{"compound": "RhIn₃", "space_group": "No. 136", "method": "HSE", "computed bandgap energy [eV]": 0.00}
{"compound": "RaGa₂O₄", "space_group": "No. 182", "method": "r²SCAN", "computed bandgap energy [eV]": 3.52}
{"compound": "La2MgIr5B2", "space_group": "P4/mbm", "method": "r²SCAN", "perceptual lightness L*": 76, "a* (CIELAB colour)": 0.00, "CIELAB b*": 5, "chroma in the CIE L*a*b* colour space": 5}
{"compound": "Sc4GeTeSe2", "space_group": "P2/m", "method": "r²SCAN", "stiffness matrix element C44 [GPa]": 60.8, "stiffness matrix element C55 [GPa]": 58.9, "stiffness matrix element C66 [GPa]": 51.2, "stiffness matrix element C15 [GPa]": -14.2, "stiffness matrix element C25 [GPa]": 15.9, "stiffness matrix element C35 [GPa]": 3.2}
{"compound": "Hg₂As₃Br", "space_group": "No. 15", "system": "Br vacancy defect (Vac_Br)", "method": "DD-RSH-CAM", "charge-state transition level (+1/0) referenced to the VBM [eV]": 1.45, "charge-state transition level (+1/0) under the CBM [eV]": 0.01}
{"compound": "CaCdIn(OH)S₃", "space_group": "No. 166", "method": "HSEsol", "E_f [eV per atom]": -1.27}
{"compound": "Ba₂ZrS₄(001) (I4/mmm) on a CdTe(110) (F-43m) substrate", "method": "r2SCAN+rVV10", "ideal work of separation (W_sep) [J m-2]": 0.34, "shortest distance across the interface [Å]": 2.58, "interface dipole Δ [eV]": -1.24}
{"compound": "Ba₃Zn₉Al₂", "space_group": "No. 71", "method": "r²SCAN", "density of states at the Fermi energy [per eV per atom]": 0.41}
{"compound": "MgNi3Ga2", "space_group": "P63/mmc", "method": "r²SCAN", "density of states at the Fermi energy [per eV per atom]": 0.34}
{"compound": "SrIrIn₂", "space_group": "No. 63", "system": "Ir 4f7/2 XPS peak", "method": "HSE", "core-electron binding energy (CEBE) measured from the Fermi level [eV]": 58.46}
{"compound": "Ta₂GaC MAX phase", "method": "r²SCAN", "modulus of elasticity in shear [GPa]": 122, "elastic modulus (E) [GPa]": 307}
{"compound": "Zn₂PaNpO₈", "space_group": "No. 12", "method": "r2SCAN shifted to the HSE06 gap", "computed energy difference ΔE (absorption onset minus band gap) [eV]": 0.14, "lowest photon energy with direct absorption coefficient α_dir ≥ 10 μm⁻¹ [eV]": 3.63, "α_dir(589 nm) [per μm]": 0.00, "ideal solar conversion efficiency of a 0.5 micron thick PV cell without phonon-assisted absorption [%]": 8.6}
{"compound": "Ba₂Mg₃F₁₀", "space_group": "No. 12", "system": "n-type carriers", "method": "HSE06 + spin-orbit coupling", "highest power factor normalised by the relaxation time at 300 K [×10¹⁰ W/(m K² s)]": 3.0, "highest power factor normalised by the relaxation time at 600 K [×10¹⁰ W/(m K² s)]": 8.1, "highest power factor normalised by the relaxation time at 900 K [×10¹⁰ W/(m K² s)]": 15}
{"compound": "CaGa2Sb2O7", "space_group": "R32", "method": "r²SCAN", "gallium 4s occupation number per atom": 0.5, "band center ε_4s − E_VBM of occupied Ga states [eV]": -5.83, "gallium 4p occupation number per atom": 0.8, "band center ε_4p − E_VBM of occupied Ga states [eV]": -3.62, "antimony 5s occupation number per atom": 1.4, "band center ε_5s − E_VBM of occupied Sb states [eV]": -5.82}
{"compound": "(10-11) InMo₆S₈ surface", "space_group": "No. 148", "system": "top layer half a plane of In, then S", "method": "r²SCAN", "outward shift δz of outer In atoms with respect to mid-slab [Å]": 0.10}
{"compound": "Cs₄OCl₂", "space_group": "No. 12", "method": "r2SCAN+rVV10", "E_f [eV per atom]": -1.83}
{"compound": "TaRu₂Rh", "space_group": "No. 123", "method": "r²SCAN", "remark": "metallic, and in good metals electrons carry most of the heat", "B/G": 2.02, "compressional wave velocity [km/s]": 5.93, "transverse elastic wave velocity v_t [km/s]": 3.24, "Debye-averaged speed of sound [km/s]": 3.62, "T_D [K]": 442, "κ_L,min [W/(m·K)]": 1.2}
{"compound": "(10-11) KBS₂ surface", "space_group": "No. 167", "system": "film 10.7 angstroms in thickness", "method": "HSE12s", "computed lowest direct bandgap [eV]": 3.527}
{"compound": "CsRb₂KS₂", "space_group": "No. 115", "system": "+3.6% [100] uniaxial strain", "method": "r²SCAN", "remark": "without LO-TO splitting", "top zone-centre optical mode [1/cm]": 177}
{"compound": "La3InO6", "space_group": "Cmc21", "method": "r²SCAN", "remark": "signs depend on the cell's orientation", "r33 (ionic) [pm/V]": 2.22, "r51 (ionic) [pm/V]": -1.10, "r13 (ionic) [pm/V]": -1.08, "r42 (ionic) [pm/V]": -0.53, "r23 (ionic) [pm/V]": -0.35}
{"compound": "Tl₂ZnMnF₆", "space_group": "No. 225", "method": "r2SCAN+U", "absolute local spin moment on Mn including SOC [μ_B]": 4.28}
{"compound": "MnPO₄", "space_group": "No. 15", "system": "for T = 600 K", "method": "r2SCAN+U", "median heat-carrier speed in the least thermally conductive direction [km/s]": 1.9, "median heat-carrier lifetime in the least thermally conductive direction [ps]": 2.2}
{"compound": "BaSrZrNbO6", "space_group": "F-43m", "method": "r2SCAN+rVV10", "net magnetization [μ_B/atom]": 0.00}
{"compound": "Fe3PdN", "space_group": "Pm-3m", "method": "PET-OMat-S (machine-learned potential)", "lowest optical phonon frequency at Γ (imaginary shown as negative) [1/cm]": 139.2}
{"compound": "FeCo₃Ge", "space_group": "No. 63", "method": "r²SCAN", "atomic volume [Å³/atom]": 11.4}
{"compound": "Sc₆Ag₅Al", "space_group": "No. 65", "method": "r²SCAN", "real dielectric function ε_1(633 nm)": -1.8, "absorptive part ε_2 of the complex permittivity for 633 nm light": 9.4}
{"compound": "SrI₂Br₄", "space_group": "No. 88", "method": "r2SCAN+rVV10", "net magnetization [μ_B/atom]": 0.00}
{"compound": "Cd₂P₃I", "space_group": "No. 15", "method": "HSE06 + spin-orbit coupling", "undoped electrical conductivity over relaxation time at 900 K [×10¹⁸ per Ω m s]": 0.00012}
{"compound": "P-1 HfZrO4(110) [baddeleyite (110)] on Fm-3m SrSe(100)", "method": "r2SCAN+rVV10 with HSE06 band edges", "ΔE_v (HfZrO₄ relative to SrSe) [eV]": -2.27, "ΔE_c (HfZrO₄ relative to SrSe) [eV]": 0.159}
{"compound": "CaCoC", "space_group": "P21/c", "method": "r²SCAN", "remark": "metallic, and in good metals electrons carry most of the heat", "B/G": 2.40, "compressional wave velocity [km/s]": 6.27, "transverse elastic wave velocity v_t [km/s]": 3.24, "Debye-averaged speed of sound [km/s]": 3.63, "T_D [K]": 445, "κ_L,min [W/(m·K)]": 1.2}
{"compound": "BaZnOTe", "space_group": "No. 156", "method": "r2SCAN+rVV10", "average Bader charge of Ba [e]": 1.51, "average Bader charge of Zn [e]": 0.75, "average Bader charge of O [e]": -1.38, "average Bader charge of Te [e]": -0.89}
{"compound": "C₃H₆BiI₂NS₂", "space_group": "No. 15", "method": "r2SCAN+rVV10", "VB1–VB2 splitting [eV]": 0.00}